Computed values

| Compound | Space group | Case | Functional | Remark | Result |
|---|---|---|---|---|---|
| Ba4CeO12Pu3 | Cm, no. 8 | - | r²SCAN+U | - | closest Pu–O contact distance 2.22 Å; closest Ce–O contact distance 2.24 Å; closest Ba–O contact distance 2.68 Å |
| Mg2NiWO6 | R3 | at 300 K | r²SCAN+U | - | frequency below which phonons contribute 50% of κL 59 cm⁻¹; frequency below which phonons contribute 90% of κL 122 cm⁻¹ |
| CdF6Rb2Tl2 | C2/m, no. 12 | - | r2SCAN | - | E_f -2.4 eV/atom |
| Sc5Pt2Pb | I4/mcm | no spin | r2SCAN | - | shear elastic modulus 20.1 GPa; E 55.2 GPa |
| AsLaOSr | Pmc21, no. 26 | - | r²SCAN+rVV10 | elastically unstable | density ρ 4.82 g/cm^3 |
| MnNiV2 | Fm-3m, no. 225 | double counting: fixed, bands: pbesol, kelvin: 600 | PBEsol+DMFT at 600 K with a fixed double counting, paramagnetic | - | charge gap of the paramagnetic DMFT solution 0.0 eV; effective mass enhancement from dynamical mean-field theory 1.41; DMFT electronic specific heat coefficient per formula unit 15.5 mJ/(mol K²); long-time μ_loc (DMFT) 0.34 μ_B; maximum instantaneous local moment along a single axis (DMFT) 1.94 μ_B |
| RuY | P63/mmc, no. 194 | 99Ru Mössbauer spectrum | r2SCAN | - | Ru IS vs. Ru metal 0.40 mm/s; quadrupole coupling eQV_zz at the Ru site 0.77 mm/s; electric field gradient (EFG) Vzz at ruthenium nuclei 9.97 ×10²¹ V/m²; EFG asymmetry parameter η at the Ru site 0.00 |
| FrLuS2 | R-3m | (11-20) surface, 9.9 Å film | HSE06 | - | surface energy per unit area 0.5 J m⁻² |
| Ga2LaPdSi | I4mm, no. 107 | - | PBEsol | - | elastic modulus C33 148.1 GPa; elastic modulus C44 59.26 GPa; νH 0.296; polycrystalline longitudinal sound velocity 4.714 km s⁻¹; S-wave velocity of the polycrystalline material 2.535 km s⁻¹; ΘD (elastic) 316.1 K |
| Cl6Tl2W | I4/mmm, no. 139 | - | r²SCAN+U+rVV10 | - | in-plane (ab) electron effective mass 1.1 m0; conduction-band effective mass along c 41 m0 |
| MgSeTe2Zn2 | I-4m2, no. 119 | - | HSE06 | - | largest normal-mode wavenumber at the simulation cell's Brillouin-zone center 299.5 cm⁻¹ |
| ordered Mo0.5W0.5S3 | P4/n, no. 85 | - | PBEsol | doubtful: it relaxed to a cell whose proportions differ from the given one's by over 8% | softest optical mode frequency at q = 0 (negative if unstable) 20.41 cm⁻¹; ⟨ε∞⟩ 10.54; orientationally averaged refractive index in the long-wavelength limit 3.247 |
| B1 caesium hydride | - | (111) slab, a half layer of H termination above Cs, from the bulk band edges | r²SCAN+rVV10 | - | surface ionization energy 4.3 eV |
| Fe6HfIr | P4/mmm, no. 123 | - | SevenNet-0 (machine-learned potential) | doubtful: it relaxed to a cell whose proportions differ from the given one's by over 8% | incompressibility 199 GPa |
| Ga2LaRh3 | P6/mmm, no. 191 | - | HISS+SOC | - | calculated energy band gap 0.0 eV |
| AuCrF6 | R-3, no. 148 | - | r²SCAN+U | - | hydrostatic pressure coefficient of the energy gap 5.8 meV/GPa; calculated dE_g/d ln V -0.27 eV; calculated dE_g^dir/d ln V -0.12 eV; logarithmic volume derivative of the magnetic moment -0.01; bulk modulus of elasticity 46.0 GPa |